First-principles data

crystal & symmetry & method & result \\
\hline
AgZnRhF$_{6}$ & P$\bar{3}$1c & r²SCAN & elastic tensor component C$_{11}$ 102 GPa; elastic tensor component C$_{12}$ 63.6 GPa; elastic tensor component C$_{13}$ 45.4 GPa; elastic tensor component C$_{33}$ 51.0 GPa; elastic tensor component C$_{44}$ 16.6 GPa; elastic tensor component C$_{15}$ 5.3 GPa \\
CaAg$_{2}$In$_{2}$ & C2/m & r²SCAN & elastic tensor component C$_{46}$ 1.0 GPa \\
Rb$_{2}$H$_{7}$P$_{3}$O$_{9}$ & P$\bar{1}$ & r²SCAN & elastic tensor component C$_{44}$ 8.1 GPa; elastic tensor component C$_{55}$ 8.9 GPa; elastic tensor component C$_{66}$ 4.2 GPa; elastic tensor component C$_{14}$ -1.0 GPa; elastic tensor component C$_{15}$ -1.9 GPa; elastic tensor component C$_{16}$ 1.3 GPa \\
Bi$_{2}$OS$_{2}$ & Cmc2$_{1}$ & r²SCAN & elastic tensor component C$_{11}$ 111 GPa; elastic tensor component C$_{12}$ 32.7 GPa; elastic tensor component C$_{13}$ 27.1 GPa; elastic tensor component C$_{22}$ 69.2 GPa; elastic tensor component C$_{23}$ 42.5 GPa; elastic tensor component C$_{33}$ 52.2 GPa \\
Ca$_{2}$Cu$_{4}$ZnGe$_{3}$ & P$\bar{4}$m2 & r²SCAN & elastic tensor component C$_{11}$ 154 GPa; elastic tensor component C$_{12}$ 26.0 GPa; elastic tensor component C$_{13}$ 71.9 GPa; elastic tensor component C$_{33}$ 134 GPa; elastic tensor component C$_{44}$ 40.8 GPa; elastic tensor component C$_{66}$ 29.9 GPa \\
Pd4PtAg5 & P-1 & r²SCAN & elastic tensor component C$_{44}$ 57.1 GPa; elastic tensor component C$_{55}$ 50.7 GPa; elastic tensor component C$_{66}$ 41.3 GPa; elastic tensor component C$_{14}$ 8.3 GPa; elastic tensor component C$_{15}$ 10.4 GPa; elastic tensor component C$_{16}$ -18.6 GPa \\
Cu$_{2}$VO$_{3}$(AsO$_{4}$) & Cm & r²SCAN & elastic tensor component C$_{44}$ 58.8 GPa; elastic tensor component C$_{55}$ 39.4 GPa; elastic tensor component C$_{66}$ 22.2 GPa; elastic tensor component C$_{15}$ 19.3 GPa; elastic tensor component C$_{25}$ 24.6 GPa; elastic tensor component C$_{35}$ 41.3 GPa \\
MnTi$_{2}$S$_{4}$ & C2/m & r²SCAN & elastic tensor component C$_{46}$ -10.3 GPa \\
Ca$_{2}$AgGe$_{2}$Si & Fmmm & r²SCAN & elastic tensor component C$_{44}$ 28.0 GPa; elastic tensor component C$_{55}$ 58.1 GPa; elastic tensor component C$_{66}$ 28.4 GPa \\
ThSn$_{2}$ & Cmcm & r²SCAN & elastic tensor component C$_{11}$ 122 GPa; elastic tensor component C$_{12}$ 59.0 GPa; elastic tensor component C$_{13}$ 65.1 GPa; elastic tensor component C$_{22}$ 88.8 GPa; elastic tensor component C$_{23}$ 51.4 GPa; elastic tensor component C$_{33}$ 140 GPa \\
Ba3ErRu2O9 & P63/mmc & r²SCAN & elastic tensor component C$_{11}$ 222 GPa; elastic tensor component C$_{12}$ 81.4 GPa; elastic tensor component C$_{13}$ 91.1 GPa; elastic tensor component C$_{33}$ 239 GPa; elastic tensor component C$_{44}$ 47.9 GPa \\
TlC$_{3}$H$_{2}$S & P$\bar{1}$ & r²SCAN & elastic tensor component C$_{44}$ 8.8 GPa; elastic tensor component C$_{55}$ 3.9 GPa; elastic tensor component C$_{66}$ 9.1 GPa; elastic tensor component C$_{14}$ -1.8 GPa; elastic tensor component C$_{15}$ -0.5 GPa; elastic tensor component C$_{16}$ 0.3 GPa \\
aluminum nitride (AlN) & R3m & r²SCAN & elastic tensor component C$_{11}$ 406 GPa; elastic tensor component C$_{12}$ 144 GPa; elastic tensor component C$_{13}$ 88.3 GPa; elastic tensor component C$_{33}$ 444 GPa; elastic tensor component C$_{44}$ 117 GPa; elastic tensor component C$_{14}$ 11.9 GPa \\
Hf$_{2}$CuSb$_{3}$ & P$\bar{4}$m2 & r²SCAN & elastic tensor component C$_{11}$ 156 GPa; elastic tensor component C$_{12}$ 75.9 GPa; elastic tensor component C$_{13}$ 68.7 GPa; elastic tensor component C$_{33}$ 177 GPa; elastic tensor component C$_{44}$ 40.5 GPa; elastic tensor component C$_{66}$ 91.4 GPa \\
LaIr$_{2}$Ga$_{9}$ & P6/mmm & r²SCAN & elastic tensor component C$_{11}$ 154 GPa; elastic tensor component C$_{12}$ 125 GPa; elastic tensor component C$_{13}$ 61.0 GPa; elastic tensor component C$_{33}$ 118 GPa; elastic tensor component C$_{44}$ 47.2 GPa \\
Ta4NiRh & I422 & r²SCAN & elastic tensor component C$_{11}$ 342 GPa; elastic tensor component C$_{12}$ 219 GPa; elastic tensor component C$_{13}$ 147 GPa; elastic tensor component C$_{33}$ 414 GPa; elastic tensor component C$_{44}$ 86.3 GPa; elastic tensor component C$_{66}$ 48.2 GPa \\